## tetragonal PaNTe (P4/nmm)
GGA-PBE results
net magnetic moment: 0.00 μB per formula unit